At the r²SCAN with spin–orbit coupling level, Co3Fe2Ca2C4 in Fmmm shows a total spin magnetisation (μ₀M_spin) of 0.08 T.
At the r²SCAN with spin–orbit coupling level, ZnCoTi in P4mm shows a total spin magnetisation (μ₀M_spin) of 0.13 T.
According to r²SCAN with spin–orbit coupling, CoNi5Rh2 in I4/mmm has a total spin magnetisation (μ₀M_spin) of 0.95 T.
According to r²SCAN with spin–orbit coupling, Fe4NbMg in F-43m has a total spin magnetisation (μ₀M_spin) of 1.03 T.
According to r²SCAN with spin–orbit coupling, NiCo2ScC in P4/mmm has a total spin magnetisation (μ₀M_spin) of 0.64 T.
At the r²SCAN with spin–orbit coupling level, AgPt3Pd12 in P4/mmm shows a total spin magnetisation (μ₀M_spin) of 0.24 T.
At the r²SCAN with spin–orbit coupling level, CoMo4Nb5 in P4/mmm shows a total spin magnetisation (μ₀M_spin) of 0.10 T.
According to r²SCAN with spin–orbit coupling, Ru3Y2Ge in R-3m has a total spin magnetisation (μ₀M_spin) of 0.23 T.
According to r²SCAN with spin–orbit coupling, MnSr2F6 in P42/mnm has a total spin magnetisation (μ₀M_spin) of 0.38 T.
According to r²SCAN with spin–orbit coupling, Mn4GeSe8 in R-3m has a total spin magnetisation (μ₀M_spin) of 0.56 T.
At the r²SCAN with spin–orbit coupling level, Co6Fe in R-3m shows a total spin magnetisation (μ₀M_spin) of 2.15 T.
According to r²SCAN with spin–orbit coupling, Ni6CoCr2 in Fmmm has a total spin magnetisation (μ₀M_spin) of 0.51 T.
At the r²SCAN with spin–orbit coupling level, CoNi9Al2 in P-1 shows a total spin magnetisation (μ₀M_spin) of 0.51 T.
At the r²SCAN with spin–orbit coupling level, Pt9RhSc2 in P4/mmm shows a total spin magnetisation (μ₀M_spin) of 0.14 T.
According to r²SCAN with spin–orbit coupling, ZnMn3 in P4/mmm has a total spin magnetisation (μ₀M_spin) of 0.75 T.
According to r²SCAN with spin–orbit coupling, Pd2RhNi in P4/mmm has a total spin magnetisation (μ₀M_spin) of 0.63 T.